* hexagonal GaMg$_{14}$Zn (space group P$\bar{6}$m2): DFT (r2SCAN) volume 21.3 Å³ per atom
* rhombohedral CdLi$_4$N$_2$ (space group R$\bar{3}$m): DFT (PBEsol) (remark: without LO-TO splitting) top optical phonon 628 cm⁻¹
* NbO(PO4) (space group Pna21), at 300 K: DFT (r2SCAN) median speed (heat carriers) 2.4 km/s
* monoclinic HfO2 (space group P21/c), interstitial Cr: hybrid DFT (HSE06) transition level above valence band (+1/0) 5.08 eV, transition level below conduction band (+1/0) 0.63 eV, transition level above valence band (0/-1) 5.32 eV, transition level below conduction band (0/-1) 0.39 eV
* trigonal CsGaMo$_2$O$_8$ (space group P$\bar{3}$m1): r²SCAN shifted to the HSE06 gap onset of direct absorption at 1 per μm 5.78 eV, calculated onset above band gap 0.22 eV, onset of direct absorption at 10 per μm 5.85 eV, direct absorption at 589 nm 0.00 per μm, efficiency of an ideal solar cell 0.5 μm thick by direct absorption 0.0 %
* monoclinic AuHfSc (space group C2/m): DFT (r2SCAN) field gradient Vzz (Sc) -1.33 ×10²¹ V/m², field gradient's asymmetry (Sc) 0.65, quadrupole coupling size (Sc) 7.08 MHz, highest NQR line (Sc) 1.45 MHz, field gradient's asymmetry (Hf) 0.94
* tetragonal zinc carbodiimide (ZnCN$_2$) (space group I$\bar{4}$2d): evGW0 from r²SCAN least direct gap by evGW0 6.37 eV
* monoclinic BiCaCuSe$_3$ (space group P2$_1$/m), (001) surface plane, outermost layer Se, subsurface BiSe: r²SCAN+rVV10 calculated gap at face 1.12 eV
* orthorhombic CuRb$_2$TaTe$_4$ (space group Fddd): r²SCAN+rVV10 shear modulus 7 GPa, Young's modulus 18 GPa
* Na2BiInS4 (space group P2/m): DFT (r2SCAN) field gradient Vzz (Bi) 2.92 ×10²¹ V/m², field gradient's asymmetry (Bi) 0.29, quadrupole coupling size (Bi) 29.8 MHz, highest NQR line (Bi) 4.94 MHz, field gradient Vzz (In) 1.42 ×10²¹ V/m², field gradient's asymmetry (In) 0.21
* K3InSb2 (space group Ibam): r²SCAN+rVV10 band centre from the valence band top (filled shells, Sb 5s) -8.01 eV, electrons per atom (filled shells, Sb 5p) 4.2, band centre from the valence band top (filled shells, Sb 5p) -0.96 eV
* triclinic B$_2$ClO$_4$Pr (space group P$\bar{1}$): DFT (r2SCAN) (remark: without LO-TO splitting) top optical phonon 1474 cm⁻¹
* K2BaMnV2O8 (space group P-3m1): r²SCAN+U calculated band gap 3.02 eV
* orthorhombic CuPb$_2$Se$_5$U (space group Cmc2$_1$): r²SCAN+rVV10 volume 26.2 Å³ per atom
* orthorhombic CaTe$_4$Y$_3$ (space group Cmmm): r²SCAN+rVV10 field gradient Vzz (Ca) 0.07 ×10²¹ V/m², field gradient's asymmetry (Ca) 0.58, quadrupole coupling size (Ca) 0.074 MHz, highest NQR line (Ca) 0.015 MHz
* orthorhombic ScSe$_5$ (space group Cmcm): r²SCAN+rVV10 elastic constant (C11) 106 GPa, elastic constant (C12) 7.0 GPa, elastic constant (C13) 25.2 GPa, elastic constant (C22) 35.0 GPa, elastic constant (C23) 8.3 GPa, elastic constant (C33) 70.6 GPa